Simulation summary

- monoclinic Na2Cd2O3 (C2): DFT-r2SCAN unit cell volume (Z = 2) 204.0 Å³
- monoclinic MgSe2 (C2/m): DFT-PBEsol unit cell volume 145.2 Å³, number of formula units Z 2, volume per atom 24.20 Å³
- trigonal VMo2Si3C6 (P3m1): PET-MAD-S 1.6 (machine-learned potential) unit cell volume (12 atoms) 135.9 Å³
- tetragonal TiCuAl3 (I4mm): DFT-HSE06 unit cell volume (Z = 2) 149.8 Å³, volume per atom 14.98 Å³
- Hf2Ti3Nb3Ge2 (I-4m2): DFT-r2SCAN unit cell volume 355.4 Å³, number of formula units Z 2
- AlTe (C2/m): PBEsol+D3(BJ) unit cell volume (24 atoms) 689.0 Å³, volume per atom 28.71 Å³
- orthorhombic MoCrO6 (Amm2): rev-vdW-DF2 unit cell volume 224.4 Å³, number of atoms in the cell 16
- tetragonal Ba3InSe4Br (I4/mcm): r²SCAN+rVV10 unit cell volume (36 atoms) 1125 Å³
- NiSc2SbO6 (R3): r²SCAN+U+rVV10 unit cell volume (hexagonal axes, Z = 12) 1471 Å³
- orthorhombic CoCu2Al2 (Imm2): DFT-PBE unit cell volume 127.1 Å³, number of formula units Z 2, volume per atom 12.71 Å³
- tetragonal ordered CdS0.25Se0.75 (I-42m): PET-OMat-S (machine-learned potential) unit cell volume 462.5 Å³, number of atoms in the cell 16, volume per atom 28.91 Å³
- YbMg2Sb2 (P-3m1): DFT-r2SCAN unit cell volume 140.2 Å³, number of formula units Z 1, volume per atom 28.03 Å³
- orthorhombic TiMn6Ge6 (Immm): DFT-PBE unit cell volume (Z = 2) 363.0 Å³, volume per atom 13.96 Å³
- AuAsO2 (P21/m): optB88-vdW unit cell volume 119.8 Å³, number of formula units Z 2
- HfTiNbAu (P4mm): SevenNet-l3i5 (machine-learned potential) (remark: doubtful: it relaxed to a cell whose proportions differ from the given one's by over 8%) unit cell volume (4 atoms) 75.44 Å³
- orthorhombic TiW (Cmm2): r²SCAN+SOC unit cell volume (12 atoms) 195.0 Å³, volume per atom 16.25 Å³